First-principles data

Q: What does rVV10 give for monoclinic magnesium zinc cadmium chloride (Mg3Zn2CdCl6) (C2/m) (remark: doubtful: it includes the strain energy of another functional's geometry)?
A: The alloy formation enthalpy from the R-3m parent compounds MgCdCl2 and MgZnCl2 is -1.383 meV per atom.